Simulation summary

compound	space group	system	experiment	functional	remark	result
HfSe2	R-3m	-	-	HSE06 with spin–orbit coupling	-	intrinsic charge-carrier density (ni, 600 K) 1.8e+16 cm^-3; intrinsic charge-carrier density (ni, 900 K) 5.5e+17 cm^-3
La2Cu2Au3	C2/m	-	-	DFT (LDA)	-	electronic DOS in a window of about ±0.2 eV centered on the Fermi energy 0.609 states/eV per atom
quaternary Heusler TaFeCoAl	-	-	-	r2SCAN with spin–orbit coupling	-	orbital moment of Co for c-axis magnetisation 0.059 μB; orbital moment of Co for a-axis magnetisation 0.050 μB
fluorite CaF2	-	O atom occupying a F lattice site neighboring a missing Ca atom	-	DFT-HSE06	the host may rearrange around O_F–v_Ca(-1); O_F–v_Ca can rearrange into a lower defect; the host may rearrange around v_Ca(0)	binding energy Eb (isolated defects minus complex) for neutral defects 0.90 eV
CrB-type YGe	-	-	resistivity = 79 μΩ cm (298 K)	DFT-r2SCAN	-	resistivity ρ at 300 K 28.2 μΩ·cm
Ba4In2Te2Se5	P4/mbm	interstitial H, in the growth that favours it most	-	r2SCAN+rVV10 with HSE06 band edges	-	charge-state +1 formation energy (EF at the VB maximum) 0.03 eV; charge-state -1 formation energy (EF at the VB maximum) 3.71 eV
CdTe(110) with a TiB2 overlayer	-	-	-	r2SCAN with HSE06 band edges	this method failed a lab check: a barrier's change between two contacts on one III–V crystal; this method failed a lab check: a barrier's change between two nitrides or other such compounds on Si or Ge	electron injection barrier -0.10 eV; hole injection barrier 1.35 eV
Zr4CON2	P2/m	-	-	DFT-r2SCAN	-	elastic tensor component C46 33.4 GPa
Zr3NbC4	R-3m	-	-	G0W0@r2SCAN	-	G0W0 quasiparticle lifetime of electrons 2 eV above the Fermi level 10.0 fs; electron inelastic mean free path λ at 2 eV in the G0W0 approximation 5.2 nm; electron inelastic mean free path λ at 5 eV in the G0W0 approximation 1.26 nm; G0W0 quasiparticle lifetime of holes 2 eV below the Fermi level 15.2 fs; hot-hole inelastic mean free path λh at 2 eV from one-shot GW 7.4 nm
Lu2Ta3N4	P63/mmc	compare: mixture	-	RPBE against the same mixture relaxed again	-	ΔE_RPBE vs. competing-phase mixture 38 meV atom⁻¹
AlN(0001) with an Au2Bi overlayer	-	-	-	DFT-r2SCAN	-	areal energy density of the interface 1.35 J m⁻²
Ag5InSn	C2/c	-	-	DFT-r2SCAN	-	EFG tensor eigenvalue Vzz for In 15.0 ×10²¹ V/m²; In-site field-gradient asymmetry parameter 0.08; In quadrupolar coupling magnitude 280 MHz; highest pure quadrupole resonance frequency of indium 46.6 MHz; EFG tensor eigenvalue Vzz for Sn 13.1 ×10²¹ V/m²; Sn-site field-gradient asymmetry parameter 0.28